Formula; Symmetry; Theory; Result
CaI6RbSb; P312, No. 149; PET-MAD-S 1.6 (machine-learned potential); unit cell volume (Z = 1) 445.8 Å³
GdFeO3-type O3VY; -; r2SCAN+U+rVV10; "unit-cell volume 224.0 Å³; number of atoms in the cell 20"
intermetallic Ir7Sn; Fm-3m, No. 225; PET-MAD-S 1.6 (machine-learned potential); "cell volume 471.5 Å³; number of atoms in the cell 32"
intermetallic Ni3Sn4; C2/m, No. 12; PET-OMat-S (machine-learned potential); "unit cell volume 254.9 Å³; number of formula units Z 2; volume per atom 18.20 Å³"
FrYSe4 (francium yttrium selenide); P4/nbm, No. 125; r2SCAN+rVV10; volume of the conventional unit cell (Z = 2) 357.7 Å³
chalcopyrite AgGaSe2; I-42d; PET-MAD-S 1.6 (machine-learned potential); "unit-cell volume 397.9 Å³; number of formula units Z 4"
AlBNSb; P3m1, No. 156; MACE-MPA-0 (machine-learned potential); "cell volume 59.32 Å³; number of atoms in the cell 4"
Sr3LaFe4C4 (strontium lanthanum iron carbide); I4mm, No. 107; r²SCAN; "unit-cell volume 428.6 Å³; number of atoms in the cell 24; volume per atom 17.86 Å³"
hafnium titanate; R-3m, No. 166; GGA-PBEsol; "conventional cell volume (hexagonal axes) 177.2 Å³; number of atoms in the cell 18"
intermetallic Ca3Zn11; Immm, No. 71; r²SCAN; "unit cell volume 505.4 Å³; number of formula units Z 2"
Fe3O2(O2)3; R-3m; r2SCAN+U; "volume of the conventional unit cell (hexagonal axes) 357.4 Å³; number of formula units Z 3"
AsGa2N; R3m, No. 160; PET-MAD-S 1.6 (machine-learned potential); unit cell volume (hexagonal axes, Z = 3) 206.9 Å³
La3HfP5 (lanthanum hafnium phosphide); P63/mcm, No. 193; r²SCAN; "unit-cell volume 402.1 Å³; number of atoms in the cell 18"
CuCoCrO4 (copper cobalt chromium oxide); P4122, No. 91; r2SCAN+U; cell volume (28 atoms) 287.0 Å³
CaPb3; Pm-3m; GGA-PBEsol; "unit cell volume 115.2 Å³; number of formula units Z 1"
SiGe5; I-4m2; PET-OMAD-S (machine-learned potential); "unit cell volume 266.8 Å³; number of atoms in the cell 12"
ZrCu2Ge2; I4/mmm; MACE-MPA-0 (machine-learned potential); "volume of the conventional unit cell 155.8 Å³; number of formula units Z 2"
ThRu2P2; Pnma; r²SCAN; "unit cell volume 352.6 Å³; number of atoms in the cell 20"
Al2MgSb2Se4; P-3m1, No. 164; optB86b-vdW; unit cell volume (Z = 1) 241.9 Å³
TiSiO4; Cmmm; SevenNet-0 (machine-learned potential); "conventional cell volume 111.9 Å³; number of formula units Z 2"
In3GaP4; P-43m; GGA-PBEsol; "cell volume V 191.7 Å³; number of atoms in the cell 8"
hcp Nb; P63/mmc; GGA-PBE; "cell volume V (2 atoms) 37.11 Å³; volume per atom 18.56 Å³"
intermetallic Ca2Ni4AgBi3; P-4m2, No. 115; vdW-DF3-opt1; cell volume V (10 atoms) 202.4 Å³
K2HfP2 (potassium hafnium phosphide); Ibam, No. 72; GGA-PBE; "unit-cell volume 641.4 Å³; number of atoms in the cell 20"